{"formula": "tetragonal Y5Ru2In", "sg": "#140", "xc": "r2SCAN", "bulk modulus −V(∂P/∂V) [GPa]": 58.6}
{"formula": "tetragonal Ti5FeNi4", "sg": "#123", "xc": "r2SCAN", "bulk modulus −V(∂P/∂V) [GPa]": 141}